Computed values

Lanthanum incorporated on the plutonium sublattice (La_{Pu}) in plutonium trihydride (space group P6_3/mmc, #194) (1 in 6) was studied in HSE06 hybrid DFT, where its N(E) within ~0.4 eV of E_F equals 0.006 states/eV per atom, its total spin magnetic moment of the cell equals 25 μ_B and its maximum local spin moment equals 4.197 μ_B.